DFT results

According to r2SCAN+rVV10, hexagonal GaTe in P63/mmc has an energy above the ground-state hull of 0.0 meV per atom, a cohesive energy of 3.18 eV/atom, a crystal density of 5.38 g/cm^3 and a formation energy with SOC of -0.405 eV/atom. In experiments on GaTe (C2/m), the formation enthalpy is -78 kJ/mol (298 K, calorimetry). In experiments on GaTe (monoclinic, C2/m), the density is 5.44 g/cm³.

At the r2SCAN level, InO4V in C2/m, no. 12 (remark: has imaginary modes) shows an ε_inf of 5.11, a refr. index of 2.26, a linear birefringence of 0.490, a reflectivity below the band gap of 0.149, an α_e of 10.8 Å³ per formula unit and a maximum polar LO phonon wavenumber of 1030 cm⁻¹.